Computed values

Formula; Space group; System; Functional; Remark; Result; observed
Ag2AuBi; Cmcm; -; r2SCAN; -; density of electronic states at ε_F 0.28 per eV per atom; -
EuRu2P2; I4/mmm; -; r2SCAN; -; average volume per atom 17.4 A^3/atom; -
Pa4NpO10; R-3m; -; r2SCAN; -; average volume per atom 13.7 A^3/atom; -
MgZr2N3; P-3m1; -; r2SCAN+rVV10, for the best-conducting or the mean polarisation; -; photon energy at which the interband ε_2 reaches 1 for the best-conducting or the mean polarization 1.38 eV; -
CrNi2Rh5; I4/mmm; -; r2SCAN; -; "magnitude of the Ni quadrupole coupling constant 6.75 MHz; highest pure quadrupole resonance frequency of nickel 3.38 MHz"; -
InGa7Se7S; P3m1; -; LDA; doubtful: it includes the strain energy of another functional's geometry; E_f -0.55 eV atom⁻¹; -
β-silver gallium oxide; -; -; optB86b-vdW; -; theoretical E_g (direct) 0.411 eV; band gap = 2.1 eV (β)
Cu3Zn3Ga; Cmmm; -; r2SCAN; -; "interband ε_2 at 3 eV 12; interband ε_2 at 5 eV 5.8"; -
Y3ScO6; Cmc21; Mg_Y, at (0.2, 0.39, 0.05) on the 8b Wyckoff position; r2SCAN with HSE06 band edges; -; "ZPL (e⁻ capture at q = 0) 4.17 eV; d_FC (electron capture, initial charge state 0) 1.39 eV; mean phonon energy E_ph for capture of an electron by the 0 charge state 54 meV; lower bound on the Huang–Rhys factor S for electron capture in charge state 0 25.7; classical energy barrier to non-radiative electron capture by the defect in charge state 0 1.39 eV; free-to-bound emission peak (radiative electron capture, initial q = 0) 2.78 eV"; -
Ti2Pd2InGa; P-6m2; -; r2SCAN; -; worst-axis ρ_0λ 21.8 ×10⁻¹⁶ Ω m²; -
HfTiSnS6; Cm; nanosheet, 3-layer; rVV10; doubtful; surface electron affinity χ 6.02 eV; -
wurtzite GaN; P63mc; Al on Ga's site next to a vacancy of Ga; HSE06; -; "total magnetic moment in charge state -1 2 μ_B; total magnetic moment in charge state -2 1 μ_B; total magnetic moment in charge state -3 0 μ_B"; -